{"compound": "V6Rh5Ir", "space_group": "C2/m", "method": "DFT-r2SCAN", "unit cell volume (24 atoms) [Å³]": 325.7}
{"compound": "In2SeS", "space_group": "P-3m1", "method": "PET-OMat-S+D3(BJ) (machine-learned potential)", "unit cell volume [Å³]": 222.9, "number of formula units Z": 2, "volume per atom [Å³]": 27.87}
{"compound": "C15b Laves phase CaMgNi4", "method": "DFT-PBEsol", "unit cell volume (Z = 4) [Å³]": 329.2}
{"compound": "Ni2O(PO4)", "space_group": "Pnma", "method": "r2SCAN+U", "unit cell volume (32 atoms) [Å³]": 330.2}
{"compound": "Ta2FeCo2", "space_group": "Immm", "method": "SevenNet-l3i5 (machine-learned potential)", "unit cell volume (10 atoms) [Å³]": 137.6}
{"compound": "In4GaP4As", "space_group": "Imm2", "method": "GFN1-xTB (tight binding)", "unit cell volume [Å³]": 515.0, "number of formula units Z": 2}
{"compound": "Sc2ZrTaN5", "space_group": "Cmc21", "method": "DFT-r2SCAN", "unit cell volume [Å³]": 413.6, "number of formula units Z": 4, "volume per atom [Å³]": 11.49}
{"compound": "Y4CoNi3Sn2", "space_group": "Cm", "method": "DFT-HSE06", "unit cell volume (Z = 2) [Å³]": 399.3, "volume per atom [Å³]": 19.97}
{"compound": "RuRh", "space_group": "Cmmm", "method": "PET-OMat-S (machine-learned potential)", "unit cell volume (Z = 2) [Å³]": 57.41, "volume per atom [Å³]": 14.35}
{"compound": "Ba3GeO4", "space_group": "P4/mmm", "method": "MACE-MPA-0 (machine-learned potential)", "unit cell volume [Å³]": 160.3, "number of atoms in the cell": 8}
{"compound": "BeSiN2", "space_group": "I-42d", "method": "rMS-RPBEl", "unit cell volume [Å³]": 282.3, "number of formula units Z": 8, "volume per atom [Å³]": 8.822}
{"compound": "FrK2H3", "space_group": "P-3m1", "method": "PET-MAD-S 1.6 (machine-learned potential)", "unit cell volume (Z = 1) [Å³]": 160.4, "volume per atom [Å³]": 26.74}